Simulation summary

compound  symmetry  system  functional  remark  result
SiBiSe3  R-3  Al substituting for Si, 1 in 6  HSE06+D3(BJ)  -  calculated widest gap near the Fermi level 0.865 eV; calculated gap between filled and empty levels 0.000 eV
Ni2SiO4  Fd-3m, no. 227  Cu substitutional on Ni (Cu_Ni), 1-in-8 replacement  r2SCAN50  -  calculated widest gap near the Fermi level 8.756 eV; calculated gap between filled and empty levels 8.756 eV; net spin moment of the cell 15 μB; largest spin moment on one atom 1.808 μB
Mg3Cd3Se4Te2  P3m1, no. 156  neutral Mg-on-Se antisite defect (Mg_Se) (site 2 of 4), calculated in a cell of 48 atoms  r2SCAN  doubtful: the moment doesn't fit the electron count, so bands are partly filled on this k-mesh  calculated widest gap near the Fermi level 0.690 eV; calculated gap between filled and empty levels 0.000 eV
ordered PbSe0.75Te0.25  C2/m, no. 12  neutral Se-site vacancy (V_Se) (site 2 of 3), calculated in a cell of 32 atoms  HSE06  -  calculated widest gap near the Fermi level 0.480 eV; calculated gap between filled and empty levels 0.480 eV